Computed values

Within r²SCAN+U+rVV10, Cr$_{3}$Si$_{4}$O$_{12}$ (P2$_{1}$) is found to have a volume of the unit cell (Z = 2) of 409.6 Å³.
Pt$_{8}$Ni$_{2}$Co (C2/m) was studied in r2SCAN, where its volume of the unit cell equals 314.4 Å³, its number of atoms in the cell equals 22 and its volume per atom equals 14.29 Å³.